Simulation summary

We ran r2SCAN+U on vanadium(III) oxyfluoride (space group No. 31) and found that its total magnetic moment per formula unit is 2.00 μB.